titanium niobium oxide (TiNbO<sub>4</sub>) (space group I4<sub>1</sub>md) was studied in r2SCAN+U, where its field gradient Vzz (Ti) equals 3.34 ×10²¹ V/m², its field gradient's asymmetry (Ti) equals 0.21, its quadrupole coupling size (Ti) equals 19.9 MHz, its highest NQR line (Ti) equals 4.25 MHz, its field gradient Vzz (Nb) equals -2.92 ×10²¹ V/m² and its field gradient's asymmetry (Nb) equals 0.94.